DFT results

We ran HSE06 + spin-orbit coupling on orthorhombic CoSb2 and found that its S_undoped(300 K) is 0 μV K⁻¹, its S_undoped(600 K) is 0 μV K⁻¹ and its S_undoped(900 K) is -1 μV K⁻¹. When Sr2CoNbO6 [No. 225] is calculated with HLE17 (remark: doubtful), the electron band mass is 0.52 m_e.